Simulation summary

crystal  space group  functional  remark  result
Co3Ir3Nb2  P-6m2  PET-OMat-S (machine-learned potential)  -  unit cell volume (Z = 1) 111.0 Å³
FeGa5Ru4  P4/mmm  DFT (PBEsol)  -  unit cell volume 130.7 Å³; number of atoms in the cell 10
Cu2NbSb6Ta3  Fmm2  DFT (PBEsol)  -  unit cell volume 923.3 Å³; number of formula units Z 4
Ca2CoNi2  Immm  r2SCAN meta-GGA  -  unit cell volume (10 atoms) 183.2 Å³
Al3InN6Sc2  P-3m1  DFT (PBEsol)  -  unit cell volume 119.7 Å³; number of formula units Z 1
HfV2C2  Immm  MACE-MPA-0 (machine-learned potential)  -  unit cell volume (Z = 2) 120.2 Å³
HfSe3Sn  Pnma  r2SCAN+rVV10  -  unit cell volume 536.8 Å³; number of atoms in the cell 20
BrGaINa  Cmcm  r2SCAN+rVV10  -  unit cell volume 473.3 Å³; number of formula units Z 4
MgSeTeZn  R3m  MACE-MPA-0 (machine-learned potential)  -  unit cell volume (hexagonal axes, 12 atoms) 347.8 Å³; volume per atom 28.98 Å³
CuTa  Pm-3m  HSE06 hybrid DFT  -  unit cell volume 29.93 Å³; number of atoms in the cell 2
Ni  I4/mmm  EAM (force field)  -  unit cell volume 22.32 Å³; number of atoms in the cell 2
ordered ZnS0.75Te0.25  I-42m  HSE06 hybrid DFT  -  unit cell volume 351.5 Å³; number of atoms in the cell 16; volume per atom 21.97 Å³
AlO4Sb  Cmmm  r2SCAN meta-GGA  -  unit cell volume (Z = 2) 122.4 Å³
CaF2  Fm-3m  DFT (PBEsol)  -  unit cell volume 159.7 Å³; number of formula units Z 4
B6Ba  Pm-3m  PBE+D3(BJ)  -  unit cell volume (7 atoms) 76.93 Å³
InNi2Sb  Immm  DFT (PBEsol)  doubtful  unit cell volume 127.2 Å³; number of formula units Z 2; volume per atom 15.90 Å³